Calculated properties

amorphous La20Al20O60 (at.%), point defect V_O, avg. over sites | HSE (remark: this method failed its lab check; a learned potential made the glass) | Hubbard correlation energy U_eff of the center with charge +1: -0.10 eV | Hubbard correlation energy U_eff of the center with charge 0: 1.32 eV | Hubbard correlation energy U_eff of the center with charge -1: 0.26 eV
amorphous HfSiO4, Sn on Si's site, mean over sites | HSE (remark: this method failed its lab check; a learned potential made the glass) | Hubbard correlation energy U_eff of the center with charge -1: -0.84 eV